First-principles data

Formula & Symmetry & Theory & Remark & Result \\
\hline
BeMgS₂ & Pna2₁ & GW (G0W0 from r2SCAN) & - & calculated band gap 6.0 eV \\
K3GaS3 & P21/c & r2SCAN+rVV10 & without LO-TO splitting & highest Γ-point phonon frequency 370 cm⁻¹ \\
ordered Hf₀.₂₅Ti₀.₇₅ & P6/mmm & the RPA on formation and cohesion (on r2SCAN's orbitals) & from hcp Ti & RPA energy of formation ΔEf 0.03 eV per atom \\
CrO₁₂Rb₂U₃ & R3̄m & HSE06 & - & maximum magnitude of the atomic-sphere moment μ(Cr) 1.68 μB \\